Simulation summary

1. PdFe3 [No. 166]: MACE-MPA-0 (machine-learned potential) unit cell volume (hexagonal axes, 12 atoms) 158.3 Å³, volume per atom 13.19 Å³
2. AlGeO3 [No. 162]: MACE-MPA-0 (machine-learned potential) unit cell volume (10 atoms) 121.8 Å³
3. half-Heusler NbIrSn: DFT-r2SCAN unit cell volume 238.6 Å³, number of atoms in the cell 12
4. PtBe [No. 62]: DFT-r2SCAN cell volume V 96.00 Å³, number of atoms in the cell 8, volume per atom 12.00 Å³